| compound | symmetry | theory | g(E_F) [per eV per atom] |
|---|---|---|---|
| La2ZrPt4Ge3 | P-4m2 | r2SCAN | 0.62 |
| HfMn4Ga | F-43m | r2SCAN | 0.57 |
| La2RhIrP2O2 | P-4m2 | r2SCAN | 0.46 |
| Ca3AgAl3Ge2 | P-62m | r2SCAN | 0.16 |